First-principles data

Within r²SCAN, SrVTeO6 (P312) is found to have a vibrational entropy (50 K) of 14.4 J/(mol K), a vibrational entropy (100 K) of 48.6 J/(mol K), a vibrational entropy (200 K) of 117.0 J/(mol K), a vibrational entropy (298 K) of 176.4 J/(mol K), a vibrational entropy (600 K) of 309.6 J/(mol K) and a vibrational entropy (1000 K) of 418.5 J/(mol K).
Within r²SCAN, MoErO4Cl (C2/m) is found to have a vibrational entropy (50 K) of 17.5 J/(mol K), a vibrational entropy (100 K) of 55.3 J/(mol K), a vibrational entropy (200 K) of 123.2 J/(mol K), a vibrational entropy (298 K) of 174.3 J/(mol K), a vibrational entropy (600 K) of 279.3 J/(mol K) and a vibrational entropy (1000 K) of 364.0 J/(mol K).